Calculations on Cs2Mn3Cl8 (C2/m) with r²SCAN+U+rVV10 yield an average QTAIM charge of Cs of 0.88 e, an average QTAIM charge of Mn of 1.46 e and an average QTAIM charge of Cl of -0.77 e.